Simulation summary

PBEsol gives Ca2Ga4Li3Ni [P-4m2] a cell volume of 183.3 Å³ and a number of atoms in the cell of 10. PBEsol gives Ge2S5Sb2 [Cm] a cell volume (Z = 2) of 405.2 Å³ and a volume per atom of 22.51 Å³. SevenNet-l3i5 (machine-learned potential) gives Ag2BiCu [Pmm2] a cell volume of 158.5 Å³ and a number of atoms in the cell of 8. r2SCAN predicts that GePd2Si [P21] (remark: doubtful: it relaxed to a cell whose proportions differ from the given one's by over 8%) has a cell volume of 128.4 Å³ and a number of atoms in the cell of 8. PBE gives CoHg22La6 [Fm-3m] a cell volume (116 atoms) of 3126 Å³. WC gives Na2SbScSe4 [P2/m] a cell volume of 192.1 Å³ and a number of formula units Z of 1. r2SCAN gives AlGePr [I41md] a cell volume of 272.0 Å³ and a number of formula units Z of 4. r2SCAN predicts that CoCrP2 [Pmc21] has a cell volume of 95.28 Å³ and a number of formula units Z of 2. HSE06 predicts that N3PSr4 [Cm] has a cell volume of 406.5 Å³, a number of formula units Z of 2 and a volume per atom of 25.41 Å³. r2SCAN predicts that MoO4Zn [P2/c] has a cell volume of 130.7 Å³, a number of formula units Z of 2 and a volume per atom of 10.90 Å³. Stillinger-Weber (force field) predicts that Hg2SeTe [Pmc21] has a cell volume of 246.6 Å³ and a number of atoms in the cell of 8. PET-MAD-S 1.6+D3(BJ) (machine-learned potential) gives Sb4S3Se3 [P21/m] a cell volume of 523.8 Å³ and a number of formula units Z of 2.